GGA-PBEsol gives Cu4O2SeS in P2 a volume of the unit cell (8 atoms) of 113.3 Å³.
GGA-PBEsol gives CaScSb in P4/nmm a conventional cell volume of 158.2 Å³ and a number of formula units Z of 2.
GGA-PBEsol predicts that Cd2Zn5Te7 in R3m has a unit cell volume (hexagonal axes) of 1244 Å³ and a number of atoms in the cell of 42.
r2SCAN+rVV10 predicts that LaF3 in P-3c1 has a conventional cell volume of 324.2 Å³ and a number of atoms in the cell of 24.
r2SCAN+rVV10 gives Zr4Sc2C3 in C2/m a volume of the unit cell (18 atoms) of 310.1 Å³ and a volume per atom of 17.23 Å³.
HSE predicts that Cr3ReO8 in P-3m1 has a conventional cell volume of 121.3 Å³ and a number of atoms in the cell of 12.
GGA-PBE gives Mn4Al11 in P-1 a volume of the unit cell of 211.3 Å³ and a number of atoms in the cell of 15.
r²SCAN predicts that BaSrSn2S4 in P2/m has a cell volume V of 222.4 Å³ and a number of formula units Z of 1.